Computed values

Al2AuCu6 in P-1 by DFT-r2SCAN → energy above hull 28 meV/atom, cohesive energy 3.95 eV/atom, states at Fermi level 0.27 per eV per atom, unenhanced Sommerfeld coefficient 5.76 mJ/(mol K²), density 9.15 g/cm³, formation energy with spin-orbit coupling -0.179 eV/atom